Computed values

Q: What does r²SCAN+rVV10 give for cubic HfN(100) covered by cubic ZrIr3(100)?
A: The work of separation (WoS) is 4.28 J/m2, the minimum interfacial distance is 2.23 Å and the work function difference (ZrIr3 minus HfN) is 2.98 eV.

Q: What does r²SCAN+rVV10 give for cubic LaRu2(111) covered by MAX-phase Ti2GaN(0001)?
A: The work of separation (WoS) is 3.42 J/m2, the minimum interfacial distance is 2.45 Å and the work function difference (Ti2GaN minus LaRu2) is 2.84 eV.

Q: What does r²SCAN+rVV10 give for antifluorite Mg2Si(111) covered by tetragonal CaO2(001)?
A: The work of separation (WoS) is 5.34 J/m2, the minimum interfacial distance is 1.67 Å and the interface dipole Δ is -0.53 eV.

Task: estimate the r²SCAN+rVV10 result for cubic YPt3(111) covered by tetragonal NbPd3(112).
Answer: work of separation (WoS) 4.24 J/m2, minimum interfacial distance 2.68 Å and work function difference (NbPd3 minus YPt3) 0.451 eV

Q: What does r²SCAN+rVV10 give for Immm V3B4(001) on Fm-3m TaC(100)?
A: The work of separation (WoS) is 3.56 J/m2, the minimum interfacial distance is 1.66 Å and the work function difference (V3B4 minus TaC) is 0.55 eV.

Task: estimate the r²SCAN+rVV10 result for orthorhombic Ba2ZnAs2(110) covered by cubic Ar(111).
Answer: work of separation (WoS) 0.124 J/m2, minimum interfacial distance 3.56 Å and interface dipole Δ -0.306 eV

Q: What does r²SCAN+rVV10 give for hexagonal Ru(0001) covered by rock-salt LaBi(100)?
A: The work of separation (WoS) is 2.39 J/m2, the minimum interfacial distance is 2.78 Å and the work function difference (LaBi minus Ru) is -1.39 eV.

Q: What does r²SCAN+rVV10 give for orthorhombic ScAlN2(010) [wurtzite (10-10)] covered by bcc Nb(100) (remark: this method failed a lab check: work of separation)?
A: The work of separation (WoS) is 2.59 J/m2.

Q: What does r²SCAN+rVV10 give for spinel MgIn2S4(100) covered by hexagonal GaN(11-20)?
A: The work of separation (WoS) is 1.02 J/m2, the minimum interfacial distance is 2.10 Å and the interface dipole Δ is -1.29 eV.

Task: estimate the r²SCAN+rVV10 result for P63/mmc Al5C3N(0001) on Fm-3m GeTe(111), fit 2.
Answer: work of separation (WoS) 0.484 J/m2, minimum interfacial distance 2.71 Å and interface dipole Δ -0.642 eV

Q: What does r²SCAN+rVV10 give for the Mo(110)/A-type sesquioxide-structured La2O3(0001) interface (remark: this method failed a lab check: a work of adhesion's change between two substrates)?
A: The interfacial cleavage energy is 1.62 J/m2, the W_adh (upper limit 2 × metal surface energy) is 1.62 J/m2 and the contact angle is 121 °.

Task: estimate the r²SCAN+rVV10 result for P4mm PbTiO3(100) on P43212 Cu2S(101).
Answer: work of separation (WoS) 0.626 J/m2, minimum interfacial distance 1.95 Å and interface dipole Δ -1.03 eV

Task: estimate the r²SCAN+rVV10 result for cubic RuAl(111) covered by orthorhombic Co2Si(101).
Answer: work of separation (WoS) 4.93 J/m2, minimum interfacial distance 2.18 Å and work function difference (Co2Si minus RuAl) 0.28 eV

Task: estimate the r²SCAN+rVV10 result for the Os(0001)/Mo-terminated tungsten carbide-structured MoC(0001) interface.
Answer: interfacial cleavage energy 5.83 J/m2, W_adh (upper limit 2 × metal surface energy) 5.83 J/m2, contact angle 53.2 ° and interfacial spacing d 2.27 Å

Q: What does r²SCAN+rVV10 give for Im-3m Nb(110) on I41/a SrWO4(001), fit 4 (remark: this method failed a lab check: work of separation)?
A: The work of separation (WoS) is 1.55 J/m2.

Q: What does r²SCAN+rVV10 give for cubic GeTe(110) covered by rhombohedral Ba2NF(10-14)?
A: The work of separation (WoS) is 1.18 J/m2, the minimum interfacial distance is 1.86 Å and the interface dipole Δ is -2.83 eV.

Task: estimate the r²SCAN+rVV10 result for tetragonal TiAl(110) covered by cubic Co2MnSi(110).
Answer: work of separation (WoS) 3.72 J/m2, minimum interfacial distance 2.44 Å and work function difference (Co2MnSi minus TiAl) 0.57 eV

Q: What does r²SCAN+rVV10 give for monoclinic Cu2GeSe3(010) covered by fcc Cu(111) (remark: this method failed a lab check: work of separation)?
A: The work of separation (WoS) is 1.69 J/m2.

Q: What does r²SCAN+rVV10 give for cubic SrZrO3(100) covered by fcc Ac(110), fit 4 (remark: this method failed a lab check: work of separation)?
A: The work of separation (WoS) is 1.45 J/m2.

Q: What does r²SCAN+rVV10 give for tetragonal SrTiN2(001) covered by orthorhombic La3TaO7(100)?
A: The work of separation (WoS) is 0.99 J/m2, the minimum interfacial distance is 2.51 Å and the interface dipole Δ is -0.89 eV.

Q: What does r²SCAN+rVV10 give for Pnma Cr3C2(001) on F-43m CdS(110) (remark: this method failed a lab check: work of separation)?
A: The work of separation (WoS) is 2.12 J/m2.

Q: What does r²SCAN+rVV10 give for bcc Mo(100) covered by tetragonal TaMoN(001), fit 4?
A: The work of separation (WoS) is 3.18 J/m2, the minimum interfacial distance is 2.14 Å and the work function difference (TaMoN minus Mo) is -1.02 eV.

Task: estimate the r²SCAN+rVV10 result for cubic SrHg(110) covered by rhombohedral Bi(0001).
Answer: work of separation (WoS) 0.91 J/m2, minimum interfacial distance 3.03 Å and work function difference (Bi minus SrHg) 1.11 eV

Q: What does r²SCAN+rVV10 give for Fm-3m Th(111) on P-3m1 La2O2S(0001) (remark: this method failed a lab check: work of separation)?
A: The work of separation (WoS) is 1.18 J/m2.

Task: estimate the r²SCAN+rVV10 result for rhombohedral Ag3AsSe3(11-20) covered by cubic RuAl(110) (remark: this method failed a lab check: work of separation).
Answer: work of separation (WoS) 2.05 J/m2

Task: estimate the r²SCAN+rVV10 result for orthorhombic Cu3Sn(021) covered by bcc Na(100), fit 4.
Answer: work of separation (WoS) 1.18 J/m2, minimum interfacial distance 2.73 Å and work function difference (Na minus Cu3Sn) -1.81 eV

Q: What does r²SCAN+rVV10 give for hexagonal BN(0001) covered by hexagonal MoSe2(0001)?
A: The work of separation (WoS) is 0.349 J/m2, the minimum interfacial distance is 3.48 Å and the interface dipole Δ is 0.236 eV.

Task: estimate the r²SCAN+rVV10 result for orthorhombic Rb2ZnCl4(010) covered by cubic YIr2(110) (remark: this method failed a lab check: work of separation).
Answer: work of separation (WoS) 0.92 J/m2

Task: estimate the r²SCAN+rVV10 result for tetragonal InGaSb2(112) [zincblende (110)] covered by β-W(110) (remark: this method failed a lab check: work of separation).
Answer: work of separation (WoS) 2.59 J/m2

Q: What does r²SCAN+rVV10 give for cubic Ge(110) covered by cubic ZnSe(110)?
A: The interfacial separation energy per unit area is 1.53 J/m2, the minimum distance across the interface is 2.40 Å and the interface dipole Δ is -0.10 eV.

Q: What does r²SCAN+rVV10 give for perovskite YScO3(100) covered by hexagonal Ti(0001) (remark: this method failed a lab check: work of separation)?
A: The work of separation (WoS) is 2.42 J/m2.

Q: What does r²SCAN+rVV10 give for perovskite LaRhO3(001) covered by PbFCl-type CaHBr(001)?
A: The work of separation (WoS) is 0.45 J/m2, the minimum interfacial distance is 2.59 Å and the interface dipole Δ is 0.75 eV.